[DFT-PBEsol] BaIn2Pb2 (space group I4/mmm): atomic volume = 32.8 Å³ per atom
[DFT (r2SCAN)] Gd2ONF (space group P2/m): atomic volume = 14.5 Å³ per atom
[DFT (r2SCAN)] SrCaAu2Bi (space group Amm2): atomic volume = 27.0 Å³ per atom
[r2SCAN+rVV10] Rb2Hg3Se4 (space group Ibam): atomic volume = 30.3 Å³ per atom